Ta₂Bi₄O₁₁ [#2] / Meep, on r2SCAN with the gap of HSE06 / efficiency of a flat lens's zone at 532 nm 52.7 %